Computed values

compound & symmetry & functional & result \\
\hline
Ti5Mn4Fe & P4/mmm & PBEsol & cell volume V (Z = 1) 126.3 Å³ \\
Sr3BAsO3 & #194 & PBE & cell volume V (Z = 2) 320.4 Å³ \\